Calculated properties

According to MACE-MPA-0 (machine-learned potential), Ag₄Au₄Si in #139 (remark: doubtful: it relaxed to a cell whose proportions differ from the given one's by over 8%) has a unit-cell volume of 318.2 Å³, a number of formula units Z of 2 and a volume per atom of 17.68 Å³.
At the r2SCAN+rVV10 level, hafnium trisulfide in #11 shows a cell volume V (Z = 2) of 163.5 Å³.
At the PBEsol level, Sn₂InCuO₆ in #146 shows a conventional cell volume (hexagonal axes, 30 atoms) of 370.1 Å³.
According to PBEsol, Co₃Ge₂ in #166 has a volume of the unit cell (hexagonal axes, 30 atoms) of 371.8 Å³.